According to r²SCAN, from the optical spectrum, trigonal Ag1 Sb3 Sn2 (space group P-3m1) has a free-carrier plasma frequency ωp of 7.17 eV.

At the r²SCAN+rVV10, from the optical spectrum level, rhombohedral Ca2 N2 Y1 (space group R-3m) shows a free-carrier plasma frequency ωp of 2.44 eV.